First-principles data

Within HSE06 with spin–orbit coupling, electrons in Li3AuO3 in P42/mnm is found to have a maximum power factor per unit relaxation time (PF/τ) at 300 K of 12 ×10¹⁰ W/(m K² s), a maximum power factor per unit relaxation time (PF/τ) at 600 K of 20 ×10¹⁰ W/(m K² s) and a maximum power factor per unit relaxation time (PF/τ) at 900 K of 22 ×10¹⁰ W/(m K² s).

Ga<sub>2</sub>CaI<sub>6</sub> in R3, no. 146 was studied in r2SCAN+rVV10, where its energy above the convex hull equals 0.0 meV atom⁻¹, its cohesive energy per atom equals 2.85 eV per atom, its density equals 4.37 g/cm^3 and its formation energy per atom including spin-orbit coupling equals -0.950 eV per atom.